DFT results

We ran HISS+SOC on SrCaAuSb [F-43m] (on the lattice of SrCaAuBi) and found that its calculated band gap is 0.55 eV.